crystal & space group & method & result \\
\hline
ordered MoTe0.5Se1.5 & P-6m2, hexagonal & r2SCAN+rVV10 & mean Mo on-site force constant 322 N/m; mean Te on-site force constant 181 N/m; mean Se on-site force constant 180 N/m \\
ordered Ba0.5Sr0.5MgF4 & I-4, tetragonal & r²SCAN & mean Ba on-site force constant 140 N/m; mean Sr on-site force constant 128 N/m; mean Mg on-site force constant 222 N/m; mean F on-site force constant 95 N/m \\